Computed values

We ran derived from displacements and Berry phases for the dielectric response (r2SCAN+U) on Mo2LaO6 (P21, monoclinic) and found that its lowest polar transverse optical phonon frequency ωTO is 70 cm⁻¹.